Calculated properties

PET-MAD-S 1.6 (machine-learned potential) gives lithium hydride (R3m) a unit cell volume (hexagonal axes) of 97.24 Å³, a number of formula units Z of 6 and a volume per atom of 8.103 Å³. vdW-DF-cx gives Hf<sub>2</sub>TiSe<sub>6</sub> (P-3m1) a volume of the unit cell of 208.8 Å³, a number of atoms in the cell of 9 and a volume per atom of 23.20 Å³. DFT (r2SCAN) predicts that LaBiO3 (P21/c) has a unit cell volume of 342.2 Å³ and a number of atoms in the cell of 20. HSE06+D3 gives HfGeBr<sub>6</sub> (R-3) a volume of the unit cell (hexagonal axes, 24 atoms) of 688.6 Å³. DFT (r2SCAN) predicts that Zr<sub>2</sub>Zn<sub>2</sub>Al (Cmmm) has a unit cell volume (Z = 2) of 178.1 Å³. r²SCAN+rVV10 gives AgTe<sub>3</sub> (Im-3m) a conventional cell volume (Z = 2) of 224.2 Å³. DFT (PBE) gives MnNiSTe (P3m1) (remark: doubtful) a volume of the unit cell of 70.61 Å³ and a number of formula units Z of 1. DFT (r2SCAN) gives Sr3Ag2Zn2P4 (P-3m1) a unit cell volume (11 atoms) of 245.2 Å³. DFT (r2SCAN) gives Mo3B4 (Immm) a unit cell volume (14 atoms) of 134.4 Å³ and a volume per atom of 9.600 Å³. r²SCAN+rVV10 gives K5CuAs2 (R-3m) a volume of the conventional unit cell (hexagonal axes, 24 atoms) of 722.2 Å³ and a volume per atom of 30.09 Å³. DFT (PBEsol) gives YbCdSn (P-62m) a volume of the unit cell of 222.8 Å³ and a number of atoms in the cell of 9. PET-MAD-S 1.6+D3(BJ) (machine-learned potential) gives α-cristobalite germanium oxide a volume of the conventional unit cell of 170.1 Å³ and a number of atoms in the cell of 12.